Calculated properties

Calculations on the strontium platinum copper nitride Sr$_2$PtCuN (P4/mmm, No. 123) with DFT-r2SCAN yield a states at Fermi level with spin-orbit coupling of 0.23 per eV per atom. With HISS, we obtain for SnSiGe2 (Pmm2) a volume of 24.5 Å³ per atom. With r²SCAN+rVV10, we obtain for RbCrP2Se7 (C2) an energy above hull of 0.0 meV/atom, a cohesive energy of 3.31 eV/atom and a density of 4.12 g/cm³. Calculations on Cu2MgSnS4 (Pmn21) with DFT-HSE06 yield a calculated least direct gap of 1.56 eV. Experimentally, Cu2MgSnS4 (I-42m) has a band gap of 1.6 eV. With r²SCAN with HSE06 band edges, we obtain for Sc on Mg's site in SrMgF4 (Cmc21) (in the growth that favours it most) a formation energy with Fermi level in mid gap of -2.21 eV. With r²SCAN+rVV10, we obtain for the TbMg(100) (Pm$\bar{3}$m)/TlBiS$_2$(10$\bar{1}$4) (R$\bar{3}$m) interface a shortest distance across of 2.51 Å. With DFT (LDA), we obtain for the zinc tin bromide ZnSnBr$_6$ (R$\bar{3}$, No. 148) (remark: without LO-TO splitting) a highest zone-center phonon frequency of 192 cm⁻¹. With r²SCAN+DMFT at 600 K with a fixed double counting, we obtain for the chromium cobalt phosphide CrCoP (P$\bar{6}$2m, No. 189) (double counting: fixed, bands: r2scan, kelvin: 600) a magnetic ions' share of the states at the poorer edge of the gap by DMFT, taken as 0 if there is no gap or a wide band sets it of 0.00 %. Calculations on Cs$_2$SnBr$_4$I$_2$ (I4/mmm, No. 139) with DFT-PBEsol yield a mean electron effective mass of 0.28 electron masses. With r²SCAN+rVV10, we obtain for the scandium tin oxide Sc$_6$Sn$_2$O (P$\bar{3}$m1, No. 164) a density of states within about 0.2 eV of the Fermi level of 1.167 states/eV per atom. Calculations on interstitial F in BaGeF$_6$ (R$\bar{3}$m, No. 166) with r²SCAN with HSE06 band edges yield a zero phonon line (electron capture at charge 0) of 5.23 eV, a relaxation energy (electron capture at charge 0) of 2.75 eV, an emission peak if radiative (electron capture at charge 0) of 2.48 eV and an emission width at 300 K (electron capture at charge 0) of 0.99 eV. With DFT-HSE06, we obtain for In$_4$N$_2$PAs (Pm, No. 6) a volume of 20.8 Å³ per atom. Calculations on Zr$_2$NiPdAu$_2$In$_2$ (P$\bar{4}$m2, No. 115) with DFT-r2SCAN yield a shear modulus of 27.4 GPa, a Young's modulus of 77.3 GPa, a Poisson ratio of 0.41, a density of 11.2 g/cm³, a hydrostatic bulk modulus of 145 GPa and a universal anisotropy index of 4.0. With DFT-r2SCAN, we obtain for intermetallic CuIn$_3$ (Pnma, No. 62) a unscreened plasma energy of free electrons of 6.95 eV, a least unscreened plasma energy over polarisations of 5.50 eV, a lowest plasmon of 11.52 eV, a plasmonic quality −ε1/ε2 at 633 nm of 2.0, a sunlight absorbed by an opaque piece of 13 % and a daylight through a 10 nm film of 14 %. With DFT-r2SCAN, we obtain for HfTiTaMo (F-43m) (remark: the magnetic order is undecided) a net magnetic moment of 0.24 μB per atom. With DFT-r2SCAN, we obtain for GdLuAcO$_3$N (Pnma, No. 62) a bulk modulus of 147 GPa. Calculations on a (1 0 0)-oriented AgInGeO$_4$ surface (I$\bar{4}$, No. 82) (8.1 Å film) with DFT (LDA) yield a surface electron affinity of 6.22 eV. Calculations on BaInAsO (Pmc2$_1$, No. 26) with r²SCAN+rVV10 (remark: elastically unstable) yield a density of 5.13 g/cm³. With r²SCAN+rVV10, we obtain for Y$_4$C$_2$Se (R$\bar{3}$m, No. 166) an interband ε2 (3 eV) of 7.8 and an interband ε2 (5 eV) of 5.9. With DFT-HSE06, we obtain for C10H16N4O8P2 (P-1) a calculated least direct gap of 2.94 eV and a calculated band gap with spin-orbit coupling of 2.89 eV. With DFT-r2SCAN, we obtain for ordered Ge$_{0.5}$Si$_{0.5}$O$_2$ (I4$_1$md, No. 109) (+2% uniaxial strain along [110]) a lowest optical phonon at the zone centre (negative if imaginary) of 205.5 cm⁻¹, a mean lattice thermal conductivity at 300 K of 29.30 W/(m K), a lattice thermal conductivity across the c axis at 300 K of 25.48 W/(m K), a lattice thermal conductivity along the c axis at 300 K of 36.94 W/(m K) and a mean lattice thermal conductivity at 300 K with a single isotope of each element of 30.19 W/(m K). Calculations on CsLiGeF$_6$ (P312, No. 149) (-1.5% biaxial strain in the (0001) plane) with HISS yield a lowest optical phonon at the zone centre (negative if imaginary) of 50.37 cm⁻¹. With r²SCAN+rVV10, we obtain for ordered BaSe$_{0.25}$S$_{0.75}$ (P2/m, No. 10) a field gradient Vzz (Se) of -1.64 ×10²¹ V/m² and a field gradient's asymmetry (Se) of 0.32. Calculations on the lithium zirconium tantalum nitride LiZr$_3$TaN$_6$ (C2, No. 5) with Meep, on r²SCAN with the gap of HSE06 yield a wire-grid extinction ratio at 248 nm of 54.3 dB and a wire-grid transmittance at 248 nm of 41 %.